DFT results

With SevenNet-0 (machine-learned potential), we obtain for tetragonal scheelite BiVO4 a min. optical phonon freq. at Γ (imag. as negative) of 56.60 cm-1.
Calculations on W(110) on top of SiO2(0001) (quartz structure) with r²SCAN+rVV10 (remark: this method failed a lab check: a work of adhesion's change between two substrates) yield an ideal work of separation of 0.320 J/m², a work of adhesion (capped at twice the metal surface energy) of 0.319 J/m² and a Young contact angle θY of 157 °.
With r²SCAN+rVV10, we obtain for the SrSn2As2(0001)/cubic ZnS(110) interface (remark: this method failed a lab check: work of separation) an ideal work of separation of 0.37 J/m².
With HISS, we obtain for Y6Zn3AlGa2 (Immm, no. 71) (+3.6% uniaxial strain along [001], other dimensions held) a computed VBM–CBM gap of 0.0 eV.
With r²SCAN+rVV10, we obtain for Sb2OF8 (C2/m, no. 12) an occupation n_5s per Sb atom of 0.6, an occupied Sb 5s band centre relative to the VBM of -8.57 eV, an occupation n_5p per Sb atom of 0.9, an occupied Sb 5p band centre relative to the VBM of -5.26 eV, an occupation n_2p per O atom of 5.2 and an occupied O 2p band centre relative to the VBM of -1.33 eV.
With PET-OMat-S (machine-learned potential), we obtain for Hf3TiRh4P4 (P-43m, no. 215) a min. optical phonon freq. at Γ (imag. as negative) of 104.1 cm-1.
With DFT (r2SCAN), we obtain for La2Ni4ZnP3 (P-4m2, no. 115) a worst-axis ρ0λ of 26.8 ×10⁻¹⁶ Ω m².
With r²SCAN+U+rVV10, we obtain for WO(PO4) (P21) a formation energy per atom of -2.3 eV per atom.
Calculations on a lithium-for-cadmium substitution in CdZn4Se5 (I-4m2, no. 119) with r²SCAN with HSE06 band edges (remark: further charges may be stable) yield a trap level Et − Ev (0/−) of 0.16 eV and a trap depth Ec − Et (0/−) of 1.95 eV.
With r²SCAN+rVV10, we obtain for AgNTe2 (Cmmm, no. 65) a stiffness coefficient c44 of 4.5 GPa, a stiffness coefficient c55 of 1.3 GPa and a stiffness coefficient c66 of 2.5 GPa.
With DFT (r2SCAN), we obtain for LaSc4Au5 (P4/mmm, no. 123) a La-5d N(EF) per eV per La atom of 1.13, a La-4f N(EF) per eV per La atom of 0.12, a Sc-3d N(EF) per eV per Sc atom of 0.68 and an Au-5d N(EF) per eV per Au atom of 0.081.
Calculations on BaMo2(P2O7)2 (C2/c) with r²SCAN+U yield a paramagnetic Curie temperature θp of -2.4 K.
Calculations on Ta4Re3Ir (Pmmm, no. 47) with vdW-DF3-opt1 (remark: doubtful: it includes the strain energy of another functional's geometry) yield a formation energy per atom of -0.4 eV per atom.
Calculations on PtRhF6 (P-1) with DFT (r2SCAN) yield a mean Pt Bader volume of 14.4 Å^3, a mean Rh Bader volume of 11.8 Å^3 and a mean F Bader volume of 12.2 Å^3.
Calculations on LaPdPtGe2 (P4/nmm, no. 129) with DFT (r2SCAN) yield a lightness in the CIE L*a*b* color space of 73, a CIELAB a* (+ red, − green) of 5, a color parameter b* of 4 and a chroma C* of 7.
With r²SCAN+U+rVV10, we obtain for Ni3(PO4)2·8H2O (C2/m, no. 12) a mean vibrational wavenumber of the Ni sublattice of 222 cm-1, a mean vibrational wavenumber of the H sublattice of 1704 cm-1, a mean vibrational wavenumber of the P sublattice of 636 cm-1 and a mean vibrational wavenumber of the O sublattice of 477 cm-1.
Calculations on CdHg4Se2Te3 (I-4m2, no. 119) with DFT (PBEsol) yield a min. optical phonon freq. at Γ (imag. as negative) of 18.65 cm-1.
With r²SCAN+U, we obtain for Zn3Fe2Al4O12 (C2/m) an elastic shear modulus of 97.4 GPa, a modulus of elasticity of 252 GPa, a Poisson's ratio (μ) of 0.29, a crystal density of 4.87 g/cm^3, a hydrostatic bulk modulus of 201 GPa and a Ranganathan–Ostoja-Starzewski anisotropy index of 0.64.
With r²SCAN+D3(BJ), we obtain for a tellurium-for-selenium substitution (site 1 of 5) in Mg2Cd4SSe5 (Pm, no. 6) (1 in 10) (remark: doubtful: it includes the strain energy of another functional's geometry) a substitution energy E_sub of 0.7 eV.
With DFT (r2SCAN), we obtain for GaAl2P3 (Cc, no. 9) a highest electromechanical coupling k² in the thickness-shear mode of 0.0 %, a largest effective e31 of a substrate-clamped film of 0.05 C/m2 and a maximum harvesting FOM (e31,f)²/(ε_0ε_r) of 0 GPa.
Calculations on Hf4NbRu5 (P4/mmm, no. 123) with DFT (r2SCAN) yield a stiffness coefficient c11 of 366 GPa, a stiffness coefficient c12 of 148 GPa, a stiffness coefficient c13 of 133 GPa, a stiffness coefficient c33 of 386 GPa, a stiffness coefficient c44 of 83.6 GPa and a stiffness coefficient c66 of 85.6 GPa.
Calculations on FePd6Sb (P4/mmm, no. 123) (+1.5% biaxial strain in the (001) plane) with DFT (r2SCAN) yield a computed VBM–CBM gap of 0.0 eV.
Calculations on Ba5Si4 (C2/m, no. 12) with DFT (r2SCAN) yield a solar absorptance of an opaque sample of 58 %, a daylight transmission at 10 nm thickness of 35 %, a hyperbolic spectral bandwidth Δ(ħω) of 0.00 eV and an average interband contribution to Im(ε) in the 800–2500 nm range of 15.
Calculations on CaTaF7 (P21/m, no. 11) with DFT (r2SCAN) yield a hole effective mass along b of 2.2 m_e, a mh* (16° from a) of 11 m_e and a valence-band hole effective mass at an angle of 16° to the reciprocal axis c* of 16 m_e.